First-principles data

With hybrid DFT (HSE06), we obtain for C on Si's site next to interstitial K in alpha-quartz SiO2 (P3221) (remark: shallow levels aren't counted) a highest stable charge of 2 e.

With hybrid DFT (HSE06), we obtain for a gallium vacancy adjacent to cadmium substituting for gallium in wurtzite GaN (remark: Cd_Ga–v_Ga(+2) can rearrange into a lower defect; the host may rearrange around Cd_Ga–v_Ga(+2); Cd_Ga–v_Ga can rearrange into a lower defect; shallow levels aren't counted) a highest stable charge of 2 e.